First-principles data

r2SCAN+rVV10 gives K<sub>2</sub>ZrO<sub>3</sub> (Cmcm) a volume of the unit cell of 423.4 Å³, a number of atoms in the cell of 24 and a volume per atom of 17.64 Å³. LDA predicts that SnGe<sub>2</sub> (P3m1) has a cell volume (Z = 2) of 152.8 Å³. MACE-MPA-0 (machine-learned potential) predicts that CrFeO<sub>3</sub> (R-3) has a conventional cell volume (hexagonal axes) of 317.4 Å³, a number of atoms in the cell of 30 and a volume per atom of 10.58 Å³. r²SCAN gives Hf<sub>3</sub>Mn<sub>3</sub>BAs<sub>2</sub> (P-62m) a unit cell volume of 136.2 Å³ and a number of formula units Z of 1. LDA gives Ag2GeTe2S (Cmc21) a cell volume (Z = 4) of 634.7 Å³. r²SCAN predicts that La2CuSiN4 (P1) has a cell volume V of 1190 Å³ and a number of formula units Z of 10. r²SCAN gives LuAl<sub>3</sub>O<sub>6</sub> (R3) a conventional cell volume (hexagonal axes) of 285.4 Å³ and a number of formula units Z of 3. EAM (force field) predicts that FeAl<sub>3</sub> (P4<sub>2</sub>/mnm) has a unit cell volume of 284.2 Å³, a number of formula units Z of 4 and a volume per atom of 17.76 Å³. r²SCAN gives CsCu<sub>2</sub>Sc<sub>3</sub>Te<sub>6</sub> (C2/m) a volume of the unit cell (24 atoms) of 712.3 Å³. SevenNet-l3i5 (machine-learned potential) gives W3Nb2 (R-3m) a unit cell volume (hexagonal axes, Z = 3) of 252.2 Å³. r2SCAN+rVV10 gives GeOF<sub>2</sub> (Cmcm) a conventional cell volume of 168.6 Å³ and a number of atoms in the cell of 16. r²SCAN gives PdAsP (Cc) a unit-cell volume (Z = 4) of 220.9 Å³.